Computed values

Formula, Space group, Theory, Computed bandgap [eV]
Al5Sb3Se3, Pmm2, RS-DDH, 1.48